DFT results

compound & space group & method & result \\
\hline
3R-S2W & R3m & PBE+D3(BJ) & cell volume (hexagonal axes) 156.3 Å³; number of formula units Z 3 \\
Mg2Hg3O5 & Imm2 & LDA & cell volume (20 atoms) 286.1 Å³ \\
NaHfTe2 & P-3m1 & r2SCAN+rVV10 & cell volume (4 atoms) 108.9 Å³; volume per atom 27.23 Å³ \\
monoclinic AlCrFeSb & P21 & PET-OMat-S (machine-learned potential) & cell volume (8 atoms) 120.5 Å³ \\
trigonal Al2As3B & P3m1 & PBEsol & cell volume (6 atoms) 119.0 Å³; volume per atom 19.83 Å³ \\
TiCd & R-3m & MACE-MPA-0 (machine-learned potential) & cell volume (hexagonal axes) 114.8 Å³; number of atoms in the cell 6 \\
tetragonal Sb3Ti5 & I4/mcm & r2SCAN+rVV10 & cell volume 592.1 Å³; number of formula units Z 4 \\
thiogallate-type Al2CdS4 & - & r²SCAN & cell volume 318.4 Å³; number of formula units Z 2 \\
orthorhombic AgAu7Ni5Sn3 & Amm2 & MACE-MPA-0 (machine-learned potential) & cell volume (Z = 2) 535.3 Å³; volume per atom 16.73 Å³ \\
beta-GaN & - & PBE & cell volume 94.15 Å³; number of atoms in the cell 8 \\
tetragonal GeNiPd & P4/nmm & r²SCAN & cell volume (6 atoms) 81.00 Å³; volume per atom 13.50 Å³ \\
monoclinic La3OTe2 & C2/m & r²SCAN & cell volume (Z = 2) 331.6 Å³; volume per atom 27.63 Å³ \\
trigonal As4TiZr3 & P3m1 & rSCAN & cell volume 156.9 Å³; number of atoms in the cell 8 \\
La2Au & Pnma & r2SCAN+D4 & cell volume (12 atoms) 362.6 Å³ \\
orthorhombic Cd4SSe3 & Pmmm & PBEsol & cell volume (8 atoms) 173.0 Å³; volume per atom 21.62 Å³ \\
Sc2Rh4PtB2Te & P4/mbm & PBEsol & cell volume (20 atoms) 280.2 Å³; volume per atom 14.01 Å³ \\
ScRuGa & Cmcm & WC & cell volume (12 atoms) 197.1 Å³ \\
Sn4Zn2S3Se3 & P3m1 & AM05+U & cell volume 364.5 Å³; number of formula units Z 1 \\
NbTaAl & Imma & r2SCAN+SOC & cell volume (12 atoms) 210.8 Å³; volume per atom 17.57 Å³ \\
tetragonal Ca2KP2Rb & P4mm & rSCAN & cell volume 192.9 Å³; number of atoms in the cell 6 \\
hexagonal GeTi & P63/mmc & LDA & cell volume 80.72 Å³; number of atoms in the cell 4 \\
Y3ZnCd2In6 & C2/m & PBEsol & cell volume (24 atoms) 543.9 Å³; volume per atom 22.66 Å³ \\
trigonal C3GeSi4 & P3m1 & LDA & cell volume 101.1 Å³; number of atoms in the cell 8; volume per atom 12.64 Å³ \\
stannite-type Cu2GeHgS4 & - & HSE06 & cell volume (Z = 2) 322.9 Å³; volume per atom 20.18 Å³ \\
trigonal Al2AsB4N5 & P3m1 & PBE+D3(BJ) & cell volume (12 atoms) 127.7 Å³ \\
SrCa2N2 & P-3m1 & r²SCAN & cell volume (Z = 1) 92.15 Å³ \\
BaCuIn3 & I-4m2 & r²SCAN & cell volume 270.6 Å³; number of formula units Z 2 \\
monoclinic AsSb3Se2Te4 & Cm & PET-OMat-S+D3(BJ) (machine-learned potential) & cell volume 576.1 Å³; number of formula units Z 2 \\
monoclinic CGe3Sn4 & Cm & PET-OMAD-S (machine-learned potential) & cell volume 396.4 Å³; number of formula units Z 2 \\
Li5Ni9P7 & P-6 & r²SCAN & cell volume 250.9 Å³; number of atoms in the cell 21 \\
trigonal AgY3Zn2 & P-3m1 & r2SCAN+SOC & cell volume (Z = 1) 138.5 Å³; volume per atom 23.08 Å³ \\
Ba2Ca2Zn2AsPBi2 & Cm & PET-OMat-S+D3(BJ) (machine-learned potential) & cell volume (20 atoms) 574.6 Å³; volume per atom 28.73 Å³ \\